Simulation summary

1. Sr₂MnFeO₅ [P4/mmm, No. 123]: r2SCAN volume of the conventional unit cell (Z = 2) 227.3 Å³, volume per atom 12.63 Å³
2. CdZnSe₂ [P3m1, No. 156]: PBE+D3(BJ) volume of the conventional unit cell 102.4 Å³, number of formula units Z 1, volume per atom 25.60 Å³
3. In₆AlP₅As₂ [R3m, No. 160]: rVV10 volume of the conventional unit cell (hexagonal axes, Z = 3) 1125 Å³, volume per atom 26.79 Å³
4. BiN₂F₅ [Immm, No. 71]: LDA (remark: doubtful: it relaxed to a cell whose proportions differ from the given one's by over 8%) volume of the conventional unit cell (Z = 2) 243.7 Å³
5. Fe₂AsI [R3m, No. 160]: MACE-MPA-0 (machine-learned potential) volume of the conventional unit cell (hexagonal axes, Z = 3) 280.0 Å³, volume per atom 23.33 Å³
6. VCo₃S₄ [P4̄3m, No. 215]: MACE-MPA-0 (machine-learned potential) volume of the conventional unit cell (Z = 1) 132.9 Å³, volume per atom 16.62 Å³
7. Sc₇ZrTi [Ama2, No. 40]: PBE volume of the conventional unit cell (Z = 4) 846.0 Å³
8. CrAlB [Cmcm, No. 63]: r2SCAN volume of the conventional unit cell 121.4 Å³, number of formula units Z 4